DFT results

We ran DFT-PBEsol on cadmium orthogermanate in C2/m (cell parameters taken from Cd2HfO4) and found that its lowest optical phonon at the zone centre (negative if imaginary) is -51.26 cm⁻¹.
When R-3m PtCoO2(01-12) on Pn-3m Cu2O(110) is calculated with r2SCAN+rVV10 (remark: this method failed a lab check: work of separation), the work of separation is 1.52 J/m².
We ran DFT-r2SCAN on Ge(SeO3)2 in Pa-3 (remark: without LO-TO splitting) and found that its highest zone-center phonon frequency is 873 cm⁻¹.
When Y2Ir2ZnAl in Ibam is calculated with DFT-r2SCAN (remark: metallic, and in good metals electrons carry most of the heat), the bulk over shear modulus is 3.28, the longitudinal sound speed is 4.22 km/s, the transverse sound speed is 1.97 km/s, the mean sound speed is 2.21 km/s, the Debye temperature is 246 K and the minimum lattice thermal conductivity is 0.63 W/(m K).
When holes in Sb2O(SO4)(TeO3) in P-1 is calculated with r2SCAN + SOC, the Seebeck coefficient at 300 K (doping 1e+18 per cm³) is 578 μV/K, the Seebeck coefficient at 300 K (doping 1e+19 per cm³) is 381 μV/K, the Seebeck coefficient at 300 K (doping 1e+20 per cm³) is 194 μV/K and the Seebeck coefficient at 300 K (doping 1e+21 per cm³) is 68 μV/K.
We ran DFT-r2SCAN on CaMgAu2Al2 in P-3m1 and found that its absorption of a small sphere in water (400 to 700 nm) is 20 μm²/μm³ and its absorption of a small sphere in water (700 to 1350 nm) is 3.2 μm²/μm³.
When SrNi4SbAs2 in P4/mmm is calculated with DFT-r2SCAN, the electrons per atom (filled shells, As 4s) is 1.7, the band centre from the Fermi level (filled shells, As 4s) is -11.70 eV, the electrons per atom (filled shells, As 4p) is 4.2 and the band centre from the Fermi level (filled shells, As 4p) is -3.74 eV.
When Cu2HgSnSe3S in Cm is calculated with SOGGA, the formation energy is -0.25 eV per atom.